Calculated properties

At the PBE0-1/3 level, Cr replacing Si (Cr<sub>Si</sub>) in thortveitite (scandium pyrosilicate) (sublattice concentration 1/8) shows a calculated largest energy gap near the Fermi level of 5.928 eV, a calculated electronic gap between occupied and empty levels of 5.928 eV, a cell spin magnetic moment of 2 Bohr magnetons and a max. atomic spin moment m<sub>s</sub> of 1.674 Bohr magnetons. At the HSE06 level, S replacing As (S<sub>As</sub>) (next to 4 Al) in GaAl<sub>2</sub>AsSb<sub>2</sub> (P3m1) (sublattice concentration 1/8) shows a calculated largest energy gap near the Fermi level of 0.326 eV and a calculated electronic gap between occupied and empty levels of 0.000 eV.